rock-salt TiC [Fm-3m], (100) surface, sites: 1; RPA, on RPBE's structures; E_ads(H) from the RPA: -0.36 eV